With DFT (r2SCAN), we obtain for tetragonal titanium diphosphide (TiP2) [I4/mcm, #140] a ΔE_hull of 37 meV/atom, an E_coh of 4.67 eV atom⁻¹, a density of states at the Fermi energy of 0.16 per eV per atom, an unrenormalised electronic heat capacity coefficient of 1.14 mJ/(mol K²) and a calculated density of 4.03 g/cm³. Experimentally, TiP2 (phase not stated) has a density of 4.272 g/cm³ (X-ray).

Calculations on La2Pd3Ga [Fmmm] with DFT (r2SCAN) yield a ΔE_hull of 49 meV/atom, an E_coh of 4.67 eV atom⁻¹, a density of states at the Fermi energy of 0.62 per eV per atom, an unrenormalised electronic heat capacity coefficient of 8.76 mJ/(mol K²) and a calculated density of 8.13 g/cm³.

With DFT (r2SCAN), we obtain for tetragonal BaIr2BP [I4mm, #107] a ΔE_hull of 0.0 meV/atom, an E_coh of 5.98 eV atom⁻¹, a density of states at the Fermi energy of 0.23 per eV per atom, an unrenormalised electronic heat capacity coefficient of 2.75 mJ/(mol K²), a calculated density of 9.99 g/cm³ and an energy of formation including the spin-orbit interaction of -0.792 eV atom⁻¹.

Calculations on rhombohedral NiPt2Au [R-3m, #166] with DFT (r2SCAN) yield a ΔE_hull of 27 meV/atom, an E_coh of 4.93 eV atom⁻¹, a density of states at the Fermi energy of 0.53 per eV per atom, an unrenormalised electronic heat capacity coefficient of 5.00 mJ/(mol K²), a calculated density of 17.89 g/cm³ and an energy of formation including the spin-orbit interaction of -0.056 eV atom⁻¹.

Calculations on tetragonal SrCu4In2 [I4/mcm, #140] with DFT (r2SCAN) yield a ΔE_hull of 79 meV/atom, an E_coh of 3.35 eV atom⁻¹, a density of states at the Fermi energy of 0.45 per eV per atom, an unrenormalised electronic heat capacity coefficient of 7.35 mJ/(mol K²) and a calculated density of 7.31 g/cm³.

With DFT (r2SCAN), we obtain for orthorhombic LaYGaSi [Amm2, #38] a ΔE_hull of 31 meV/atom, an E_coh of 4.68 eV atom⁻¹, a density of states at the Fermi energy of 0.52 per eV per atom, an unrenormalised electronic heat capacity coefficient of 4.92 mJ/(mol K²) and a calculated density of 5.41 g/cm³.

With DFT (r2SCAN), we obtain for Sc2PtCuGa4 [Amm2] a ΔE_hull of 10 meV/atom, an E_coh of 4.36 eV atom⁻¹, a density of states at the Fermi energy of 0.29 per eV per atom, an unrenormalised electronic heat capacity coefficient of 5.44 mJ/(mol K²), a calculated density of 7.97 g/cm³ and an energy of formation including the spin-orbit interaction of -0.738 eV atom⁻¹.

Calculations on cubic Sr3Co4Ga4 [I-43m, #217] with DFT (r2SCAN) yield a ΔE_hull of 137 meV/atom, an E_coh of 3.45 eV atom⁻¹, a density of states at the Fermi energy of 0.35 per eV per atom, an unrenormalised electronic heat capacity coefficient of 9.0 mJ/(mol K²) and a calculated density of 5.90 g/cm³.

Calculations on orthorhombic YZn6Ga6 [Immm, #71] with DFT (r2SCAN) yield a ΔE_hull of 91 meV/atom, an E_coh of 2.42 eV atom⁻¹, a density of states at the Fermi energy of 0.26 per eV per atom, an unrenormalised electronic heat capacity coefficient of 8.1 mJ/(mol K²) and a calculated density of 6.91 g/cm³.

With DFT (r2SCAN), we obtain for ZrCo4Zn [F-43m] a ΔE_hull of 14 meV/atom, an E_coh of 4.51 eV atom⁻¹, a density of states at the Fermi energy of 1.15 per eV per atom, an unrenormalised electronic heat capacity coefficient of 16.26 mJ/(mol K²) and a calculated density of 8.37 g/cm³.

With DFT (r2SCAN), we obtain for triclinic MgPd7Cu4 [P-1, #2] a ΔE_hull of 39 meV/atom, an E_coh of 4.04 eV atom⁻¹, a density of states at the Fermi energy of 0.37 per eV per atom, an unrenormalised electronic heat capacity coefficient of 10.6 mJ/(mol K²) and a calculated density of 10.14 g/cm³.

Calculations on orthorhombic Zr4NiGa3 [Pmm2, #25] with DFT (r2SCAN) yield a ΔE_hull of 61 meV/atom, an E_coh of 5.09 eV atom⁻¹, a density of states at the Fermi energy of 0.76 per eV per atom, an unrenormalised electronic heat capacity coefficient of 14.40 mJ/(mol K²) and a calculated density of 7.04 g/cm³.

With DFT (r2SCAN), we obtain for ScZr4Zn [P4/mmm] a ΔE_hull of 72 meV/atom, an E_coh of 4.77 eV atom⁻¹, a density of states at the Fermi energy of 1.04 per eV per atom, an unrenormalised electronic heat capacity coefficient of 14.64 mJ/(mol K²) and a calculated density of 5.96 g/cm³.

With DFT (r2SCAN), we obtain for tetragonal Ni2Rh4IrPt [P4/mmm, #123] a ΔE_hull of 35 meV/atom, an E_coh of 5.50 eV atom⁻¹, a density of states at the Fermi energy of 1.21 per eV per atom, an unrenormalised electronic heat capacity coefficient of 22.80 mJ/(mol K²), a calculated density of 14.26 g/cm³ and an energy of formation including the spin-orbit interaction of -0.019 eV atom⁻¹.

With r2SCAN+rVV10, we obtain for SrCuBiAs [P4/nmm] a ΔE_hull of 94 meV/atom, an E_coh of 3.54 eV atom⁻¹, a density of states at the Fermi energy of 0.50 per eV per atom, an unrenormalised electronic heat capacity coefficient of 4.68 mJ/(mol K²), a calculated density of 7.26 g/cm³ and an energy of formation including the spin-orbit interaction of -0.623 eV atom⁻¹.

With r2SCAN+rVV10, we obtain for AgInTeSe [R3m] a ΔE_hull of 105 meV/atom, an E_coh of 3.06 eV atom⁻¹, a density of states at the Fermi energy of 0.23 per eV per atom, an unrenormalised electronic heat capacity coefficient of 2.16 mJ/(mol K²), a calculated density of 5.79 g/cm³ and an energy of formation including the spin-orbit interaction of -0.306 eV atom⁻¹.

Calculations on tetragonal GdIn [P4/mmm, #123] with DFT (r2SCAN) yield a ΔE_hull of 0.0 meV/atom, an E_coh of 3.82 eV atom⁻¹, a density of states at the Fermi energy of 0.60 per eV per atom, an unrenormalised electronic heat capacity coefficient of 2.84 mJ/(mol K²) and a calculated density of 8.40 g/cm³.

Calculations on orthorhombic Y6Ru2Ga [Immm, #71] with DFT (r2SCAN) yield a ΔE_hull of 35 meV/atom, an E_coh of 4.85 eV atom⁻¹, a density of states at the Fermi energy of 0.87 per eV per atom, an unrenormalised electronic heat capacity coefficient of 18.45 mJ/(mol K²) and a calculated density of 5.86 g/cm³.

With DFT (r2SCAN), we obtain for orthorhombic NbFe3B2 [Cmmm, #65] a ΔE_hull of 242 meV/atom, an E_coh of 5.63 eV atom⁻¹, a density of states at the Fermi energy of 0.64 per eV per atom, an unrenormalised electronic heat capacity coefficient of 9.06 mJ/(mol K²) and a calculated density of 7.64 g/cm³.

Calculations on CsCl-type TbMg with DFT (r2SCAN) yield a ΔE_hull of 0.0 meV/atom, a density of states at the Fermi energy of 1.31 per eV per atom, an unrenormalised electronic heat capacity coefficient of 6.18 mJ/(mol K²) and a calculated density of 5.54 g/cm³.

With r2SCAN+rVV10, we obtain for hexagonal Ba2PdAuP2 [P-6m2, #187] a ΔE_hull of 11 meV/atom, an E_coh of 4.37 eV atom⁻¹, a density of states at the Fermi energy of 0.20 per eV per atom, an unrenormalised electronic heat capacity coefficient of 2.88 mJ/(mol K²), a calculated density of 7.17 g/cm³ and an energy of formation including the spin-orbit interaction of -1.070 eV atom⁻¹.

Calculations on orthorhombic CrSnO4 [Cmmm, #65] with DFT (r2SCAN) yield a ΔE_hull of 89 meV/atom, an E_coh of 4.96 eV atom⁻¹, a density of states at the Fermi energy of 0.16 per eV per atom, an unrenormalised electronic heat capacity coefficient of 2.22 mJ/(mol K²), a calculated density of 6.00 g/cm³ and an energy of formation including the spin-orbit interaction of -1.934 eV atom⁻¹.

With r2SCAN+rVV10, we obtain for GdBi [Fm-3m] a ΔE_hull of 0.0 meV/atom, an E_coh of 4.52 eV atom⁻¹, a density of states at the Fermi energy of 0.12 per eV per atom, an unrenormalised electronic heat capacity coefficient of 0.56 mJ/(mol K²), a calculated density of 9.52 g/cm³ and an energy of formation including the spin-orbit interaction of -1.093 eV atom⁻¹.

With DFT (r2SCAN), we obtain for tetragonal CrMn3Ni12 [P4/mmm, #123] a ΔE_hull of 8 meV/atom, an E_coh of 4.46 eV atom⁻¹, a density of states at the Fermi energy of 0.58 per eV per atom, an unrenormalised electronic heat capacity coefficient of 21.9 mJ/(mol K²) and a calculated density of 8.61 g/cm³.